Simulation summary

When the (10-17) rhombohedral KYTe₂ surface [R-3m] is calculated with r2SCAN+rVV10, the surface energy is 0.5 J/m2.
When orthorhombic Ba₂CaCrN₄ [Pmmn] is calculated with r2SCAN, the computed least direct gap is 1.19 eV.
When tetragonal Pt₂Pd₃Cu [P4/mmm] (+1.6% uniaxial strain parallel to [100]) is calculated with BEEF-vdW, the density of states within about 0.2 eV of the Fermi level is 1.522 states/eV per atom.
When monoclinic C₂₈H₁₆N₂ [C2/c] is calculated with r2SCAN+D3(BJ) (remark: doubtful: the cell isn't fully relaxed), the lowest optical phonon at the zone centre (negative if imaginary) is 23.04 cm⁻¹.
We ran r2SCAN+rVV10 on a neutral S vacancy in CaSbS2F [P4/nmm] (site 2c at 0.25 0.25 0.38, S-rich) (remark: Another defect let the crystal relax to a form that is 11 meV per atom lower, so the crystal is unstable at 0 K, and these numbers are for the undistorted form) and found that its unrelaxed formation energy is 1.61 eV and its change of net moment is 0.0 μB.
When BeO [P42/mnm] is calculated with r2SCAN + SOC, the valence spin splitting is 0.00 meV, the valence spin splitting coefficient α is 0.00 eV Å, the conduction spin splitting is 0.00 meV and the conduction spin splitting coefficient α is 0.00 eV Å.
When CuSc2SbO6 [R3] is calculated with r2SCAN shifted to the HSE06 gap, the computed onset above band gap is 0.32 eV, the onset of direct absorption at 10 per μm is 3.31 eV, the direct absorption at 589 nm is 0.00 per μm and the efficiency of an ideal solar cell 0.5 μm thick by direct absorption is 5.8 %.
We ran r2SCAN+rVV10 with HSE06 band edges on antisite indium on the aluminum sublattice (In(Al)) in tetragonal Ag₂InAlSe₄ [I-4] (optimal growth conditions for forming the defect) and found that its formation energy with Fermi level in mid gap is 0.09 eV.
We ran r2SCAN+rVV10 on CsRbZn2Sb2 [P-3m1] and found that its hole mass (in the ab plane) is 0.24 m_e and its hole mass (along c) is 5.4 m_e.
We ran HSE06 on the (110) surface of Sr2Pd3 [Cmce] (9.7 Å film) (remark: doubtful: it includes the strain energy of another functional's geometry) and found that its surface energy is 0.9 J/m2.
We ran r2SCAN+rVV10 on SrCa5Se6 [C2/m] (at 600 K) and found that its cubic forces at classical thermal displacements percent of harmonic is 26 and its four phonon percent of heat carrying phonons scattering is 16.
We ran HSE06 on Nb2Au4Cd3 [P-3m1] and found that its computed band gap is 0.0 eV.
We ran r2SCAN on hexagonal MnPd₅Sn₃ [P6₃/mcm] and found that its plasma frequency is 4.10 eV, its rms Fermi velocity is 6.34 ×10⁵ m/s, its resistivity times mean free path is 19.8 ×10⁻¹⁶ Ω m², its lowest plasma frequency is 3.90 eV, its highest plasma frequency is 4.47 eV and its resistivity times mean free path along best axis is 15.3 ×10⁻¹⁶ Ω m².
When tetragonal PuPd₂Si₂ [I4/mmm] is calculated with MACE-MPA-0 (machine-learned potential), the volume is 17 Å³/atom.
We ran r2SCAN with HSE06 band edges on a vanadium-on-magnesium substitution in monoclinic Mg₆Se₅S [C2/m] (on the 4i (0.26, 0, 0.75) site) and found that its emission width at 300 K (electron capture at charge +1) is 0.36 eV.
When Mg2CoBr6 [P-31m] is calculated with r2SCAN+U+rVV10, the net magnetic moment is 0.0 μB/atom.
When tetragonal Ba₂Zn₃Al₄Sn [P-4m2] is calculated with r2SCAN, the permittivity at 633 nm (ε1) is 1.9 and the permittivity at 633 nm (ε2) is 26.
We ran r2SCAN + SOC on trigonal Bi₃TeBr₇ [P3m1] and found that its valence spin splitting is 130 meV, its conduction spin splitting is 0.00 meV and its conduction spin splitting coefficient α is 0.14 eV Å.
We ran PBEsol+DMFT on tetragonal BaLaMnO₄ [I4mm] and found that its largest lasting moment of a d shell in the paramagnet is 3.865 μB and its largest instantaneous moment of a d shell is 3.956 μB.
We ran r2SCAN shifted to the HSE06 gap on EuScSi2O7 [C2] and found that its refractive index at long wavelengths is 1.74, its electronic permittivity is 3.04, its refractive index at 589 nm is 1.77, its birefringence at long wavelengths is 0.075, its birefringence at 589 nm is 0.087 and its Abbe number is 29.
We ran r2SCAN+rVV10 on rhombohedral PdSe₂ (palladium diselenide) [R-3m] and found that its states at the Fermi level per eV per atom of its element (Pd 4d) is 0.26 and its states at the Fermi level per eV per atom of its element (Se 4p) is 0.33.
We ran r2SCAN on orthorhombic Ag₂SnSe₃ [Cmc2₁] (-3% isotropic strain within the (001) plane) and found that its lattice constant a is 12.41 Å, its lattice constant b is 7.221 Å, its lattice constant c is 7.243 Å, its density is 5.848 g/cm³, its mean distance to the nearest neighbour is 2.544 Å and its shortest distance from Ag to its first shell of neighbours is 2.585 Å. When Ag2SnSe3 (cubic) is measured, the density is 7.05 g/cm³ (synthesized at 6.5 GPa and 1000 C, X-ray density).
When the (001) orthorhombic LaAuZn₃ surface [Cmcm] (terminated by 2 Zn over LaAuZn and, on the other side, terminated by LaAuZn over 2 Zn) is calculated with r2SCAN, the mean surface energy is 1.12 J/m² and the mean tensile surface stress averaged over directions is 0.4 N/m.
We ran r2SCAN on the (100) surface of FeRhNi2 [I4/mmm] (7.1 Å film) and found that its work function is 4.6 eV.